mercury chromite (space group #141), -1% biaxial strain in the (100) plane by evGW0@r²SCAN -> computed minimum direct energy gap 2.308 eV
zinc-blende ZnSe (space group F-43m), +1.2% shear strain between [110] and [001] by hybrid DFT (HSE06) -> computed minimum direct energy gap 2.310 eV, strain energy E$_{s}$ 0.414 meV atom⁻¹, τ$_{shear}$ 0.474 GPa; vs experiment: unstrained ZnSe (F-43m): band gap = 2.7 eV (bulk)
Al$_{6}$NPAs$_{4}$ (space group #6) by MS2 -> computed minimum direct energy gap 0.328 eV
C$_{28}$H$_{15}$N$_{5}$ (space group #2) by SCC-DFTB+LJ (tight binding) -> computed minimum direct energy gap 0.222 eV